Computed values

DFT-PBE predicts that hexagonal WTa3HoC5 [P63mc, #186] (remark: 4f moments left out) has a net magnetization of 0.00 μ_B/atom.
DFT (r2SCAN) predicts that ScAgSeS [No. 216] has a net magnetization of 0.00 μ_B/atom.
DFT-PBE gives Ga<sub>11</sub>Zn<sub>3</sub>Zr<sub>4</sub> [No. 47] a net magnetization of 0.00 μ_B/atom.
DFT (r2SCAN) predicts that 12R-CrBaO<sub>3</sub> [No. 166] has a net magnetization of 0.10 μ_B/atom.
DFT (r2SCAN) predicts that SnCuSbSe<sub>3</sub> [No. 31] has a net magnetization of 0.00 μ_B/atom.
r2SCAN+rVV10 predicts that SmNaSe<sub>2</sub> [No. 160] (remark: 4f moments left out) has a net magnetization of 0.00 μ_B/atom.
DFT (r2SCAN) predicts that BiLi<sub>3</sub>F<sub>6</sub> [No. 2] has a net magnetization of 0.00 μ_B/atom.
DFT (r2SCAN) predicts that Bi<sub>2</sub>AgKO<sub>4</sub> [No. 2] has a net magnetization of 0.00 μ_B/atom.
r2SCAN+rVV10 gives Pt<sub>5</sub>MgCsP<sub>2</sub> [No. 123] a net magnetization of 0.00 μ_B/atom.
DFT (r2SCAN) gives monoclinic RbK2SeO3F [Cm, monoclinic] a net magnetization of 0.00 μ_B/atom.
DFT (r2SCAN) predicts that NaLiSiO3 [Cc] has a net magnetization of 0.00 μ_B/atom.
DFT (r2SCAN) predicts that SnNiLi<sub>2</sub> [No. 216] has a net magnetization of 0.00 μ_B/atom.